{"compound": "monoclinic Ag2In2SeS3", "space_group": "C2, no. 5", "method": "HSE06+SOC", "thermopower S (undoped, best-conducting direction, 900 K) [μV K⁻¹]": -533, "intrinsic thermopower along the second most conductive direction at 900 K [μV K⁻¹]": -560, "Seebeck coefficient α without doping (third most conductive axis, T = 900 K) [μV K⁻¹]": -558}
{"compound": "cubic SrTiO3 (100)/orthorhombic InSbS3 (001) stack", "method": "r2SCAN+rVV10", "work of separation (WoS) [J/m2]": 0.34, "shortest interatomic distance across the interface [Å]": 3.00, "dipole-induced potential shift at the interface [eV]": -0.73}
{"compound": "monoclinic PbCl2", "space_group": "P21/m, no. 11", "system": "+1% biaxial strain in the (100) plane", "method": "DFT (r2SCAN)", "minimum optical phonon frequency ω_min at the Γ point (imaginary modes negative) [1/cm]": 37.74}
{"compound": "Y4NS3", "space_group": "Cmmm", "method": "hybrid DFT (HSE06)", "calculated band-gap energy [eV]": 0.00}
{"compound": "FeGa2Al6", "space_group": "P-62m", "method": "DFT (r2SCAN)", "bulk modulus K [GPa]": 90}
{"compound": "orthorhombic Fr2S2", "space_group": "Immm, no. 71", "method": "hybrid DFT (HSE06)", "calculated minimum direct energy gap [eV]": 2.52, "calculated band gap with SOC [eV]": 2.31, "calculated Eg^dir (with SOC) [eV]": 2.52}
{"compound": "Ba2AuN", "space_group": "R-3m", "system": "(11-20) surface, 18.0 Å film", "method": "r2SCAN+D4", "VBM depth below vacuum [eV]": 2.53}
{"compound": "trigonal Mg3Ir2ZnSi2", "space_group": "P3m1, no. 156", "system": "neutral magnesium on the iridium site (site 2 of 2), 32-atom cell", "method": "optB86b-vdW", "DOS near EF (about ±0.4 eV) [states/eV per atom]": 0.207}
{"compound": "orthorhombic Ru5Ir3", "space_group": "Pmm2, no. 25", "method": "DFT (r2SCAN)", "single-crystal elastic constant C44 [GPa]": 145, "single-crystal elastic constant C55 [GPa]": 202, "single-crystal elastic constant C66 [GPa]": 147}
{"compound": "beta-Si3N4", "system": "germanium at the silicon position next to magnesium at the silicon position", "method": "hybrid DFT (HSE06)", "remark": "Ge_Si–Mg_Si(-4) has rearranged away from the named sites; some electrons of Ge_Si–Mg_Si(-4) may be the host's own; Ge_Si–Mg_Si(-4) may not be converged", "metastable (-3/-4) thermodynamic transition level above the valence band edge [eV]": 4.25, "metastable (-3/-4) thermodynamic transition level below the conduction band edge [eV]": 1.52}
{"compound": "Ni2SnTe3", "space_group": "P-3m1", "method": "r2SCAN+rVV10", "single-crystal elastic constant C11 [GPa]": 112, "single-crystal elastic constant C12 [GPa]": 36.3, "single-crystal elastic constant C13 [GPa]": 35.8, "single-crystal elastic constant C33 [GPa]": 61.3, "single-crystal elastic constant C44 [GPa]": 20.2, "single-crystal elastic constant C14 [GPa]": 10.5}
{"compound": "orthorhombic La3Cu4Ge4", "space_group": "Immm, no. 71", "method": "DFT (r2SCAN)", "mean imaginary dielectric constant ε₂ due to interband transitions at wavelengths of 800 to 2500 nm": 16}